We ran r²SCAN+U on Sr2CuO2(CO3) in I4/m and found that its average net Bader charge per Sr atom is 1.63 e, its average net Bader charge per Cu atom is 1.10 e, its average net Bader charge per C atom is 2.36 e and its average net Bader charge per O atom is -1.34 e.

When Hf2N in Pnnm is calculated with DFT-r2SCAN, the average net Bader charge per Hf atom is 1.00 e and the average net Bader charge per N atom is -2.00 e.

We ran r²SCAN+rVV10 on C9H9NO2 in P-1 and found that its average net Bader charge per C atom is 0.26 e, its average net Bader charge per H atom is 0.17 e, its average net Bader charge per O atom is -1.23 e and its average net Bader charge per N atom is -1.35 e.

We ran r²SCAN+rVV10 on C12H10Cu3I3N6 in P-1 and found that its average net Bader charge per Cu atom is 0.49 e, its average net Bader charge per C atom is 0.36 e, its average net Bader charge per N atom is -0.98 e, its average net Bader charge per H atom is 0.15 e and its average net Bader charge per I atom is -0.47 e.

We ran DFT-r2SCAN on BaCu2Ga3 in P6/mmm and found that its average net Bader charge per Ba atom is 1.14 e, its average net Bader charge per Cu atom is -0.26 e and its average net Bader charge per Ga atom is -0.21 e.

We ran DFT-r2SCAN on CaHfZn2 in P4/mmm and found that its average net Bader charge per Ca atom is 1.29 e, its average net Bader charge per Hf atom is 1.15 e and its average net Bader charge per Zn atom is -1.22 e.

When CaYS2 in P4/mmm is calculated with DFT-r2SCAN, the average net Bader charge per Ca atom is 1.44 e, the average net Bader charge per Y atom is 1.80 e and the average net Bader charge per S atom is -1.62 e.

We ran DFT-r2SCAN on Y5Cr2C7 in Cmmm and found that its average net Bader charge per Y atom is 1.71 e, its average net Bader charge per Cr atom is 0.94 e and its average net Bader charge per C atom is -1.49 e.

When ScCu2Ga in P63/mmc is calculated with DFT-r2SCAN, the average net Bader charge per Sc atom is 1.59 e, the average net Bader charge per Cu atom is -0.70 e and the average net Bader charge per Ga atom is -0.19 e.

When Sm2OS2 in P21/c is calculated with DFT-r2SCAN, the average net Bader charge per Sm atom is 2.04 e, the average net Bader charge per O atom is -1.40 e and the average net Bader charge per S atom is -1.34 e.

We ran DFT-r2SCAN on CeMgSbN in P4/nmm and found that its average net Bader charge per Ce atom is 1.96 e, its average net Bader charge per Mg atom is 1.53 e, its average net Bader charge per Sb atom is -2.03 e and its average net Bader charge per N atom is -1.46 e.

We ran DFT-r2SCAN on Nb2FeCo9 in P4/mmm and found that its average net Bader charge per Nb atom is 1.18 e, its average net Bader charge per Fe atom is 0.31 e and its average net Bader charge per Co atom is -0.30 e.

When Pb2Te2O7 in Cm is calculated with DFT-r2SCAN, the average net Bader charge per Pb atom is 1.49 e, the average net Bader charge per Te atom is 2.79 e and the average net Bader charge per O atom is -1.22 e.

We ran r²SCAN+U on Ag3Ni2RhO6 in C2/m and found that its average net Bader charge per Ag atom is 0.65 e, its average net Bader charge per Ni atom is 1.35 e, its average net Bader charge per Rh atom is 1.57 e and its average net Bader charge per O atom is -1.03 e.

When SrRhBi in Pnma is calculated with r²SCAN+rVV10, the average net Bader charge per Sr atom is 1.33 e, the average net Bader charge per Rh atom is -0.95 e and the average net Bader charge per Bi atom is -0.37 e.

When La3Ag3Zn8 in Immm is calculated with DFT-r2SCAN, the average net Bader charge per La atom is 1.40 e, the average net Bader charge per Ag atom is -0.47 e and the average net Bader charge per Zn atom is -0.35 e.

When C2H2BF3IN in P21/c is calculated with r²SCAN+rVV10, the average net Bader charge per C atom is 0.50 e, the average net Bader charge per H atom is 0.19 e, the average net Bader charge per B atom is 2.50 e, the average net Bader charge per N atom is -1.53 e, the average net Bader charge per I atom is 0.22 e and the average net Bader charge per F atom is -0.86 e.

We ran DFT-r2SCAN on La3Rh4Ge4 in I-43m and found that its average net Bader charge per La atom is 1.45 e, its average net Bader charge per Rh atom is -0.80 e and its average net Bader charge per Ge atom is -0.28 e.

We ran DFT-r2SCAN on LaRuGe2Si in I4mm and found that its average net Bader charge per La atom is 1.56 e, its average net Bader charge per Ru atom is -0.96 e, its average net Bader charge per Ge atom is -0.20 e and its average net Bader charge per Si atom is -0.19 e.

When LaMg10Zn2 in Fmmm is calculated with DFT-r2SCAN, the average net Bader charge per La atom is 1.07 e and the average net Bader charge per Zn atom is -2.61 e.

When Pd3GeAs in Pmc21 is calculated with DFT-r2SCAN, the average net Bader charge per Pd atom is -0.21 e, the average net Bader charge per Ge atom is 0.48 e and the average net Bader charge per As atom is 0.15 e.

We ran r²SCAN+rVV10 on BaMgCdBi2 in P3m1 and found that its average net Bader charge per Ba atom is 1.29 e, its average net Bader charge per Mg atom is 1.52 e, its average net Bader charge per Cd atom is 0.21 e and its average net Bader charge per Bi atom is -1.51 e.

When In3Sn4Te8 in C2/m is calculated with r²SCAN+rVV10, the average net Bader charge per In atom is 0.72 e, the average net Bader charge per Sn atom is 0.70 e and the average net Bader charge per Te atom is -0.62 e.

When CsCuCl2 in R-3m is calculated with r²SCAN+rVV10, the average net Bader charge per Cs atom is 0.88 e, the average net Bader charge per Cu atom is 0.52 e and the average net Bader charge per Cl atom is -0.70 e.